At the DFT-r2SCAN level, N40PdTi39 (No. 87) shows a total spin moment of 0.00 μB per formula unit.
According to DFT-PBEsol, MnTe (No. 194) has a net moment of 0.00 μB/formula unit.
At the DFT (LDA) level, O4RuTa (No. 14) shows a magnetic moment of 0.00 μB/formula unit.
According to DFT-r2SCAN, Ir3PtSn4Sr2 (No. 115) has a magnetic moment of 0.00 μB per formula unit.
At the DFT-r2SCAN level, CuIMn2O6 (No. 146) (remark: another spin order may be lower) shows a net magnetic moment of 8.0 μB/formula unit.
According to BEEF-vdW, Ca3Ni2O5 (No. 65) has a total spin moment of 0.35 μB per formula unit.
At the r²SCAN+rVV10 level, C2O4Ta (No. 12) shows a magnetic moment of 0.00 μB per formula unit.
According to DFT-r2SCAN, AlGeTi (No. 63) has a magnetic moment of 0.00 μB/formula unit.